{"formula": "zinc-blende AsGa", "case": "iodine substitutional on arsenic (I_As)", "xc": "a hydrogen-like model (on r²SCAN's band mass)", "remark": "a hydrogen-like estimate", "depth of the defect donor level from the conduction band edge (HSE06 hybrid functional) [eV]": 0.01, "HSE06 depth of the defect's deepest level from the nearer band edge [eV]": 0.02}